crystal & symmetry & method & remark & ω$_{max}$(Γ) [cm-1] \\
\hline
Mg2InSbN4 & Pmn21 & r2SCAN & without LO-TO splitting & 708 \\
monoclinic Al$_{2}$Ca$_{5}$Si$_{3}$O$_{14}$ & C2/c, monoclinic & r2SCAN & without LO-TO splitting & 1139 \\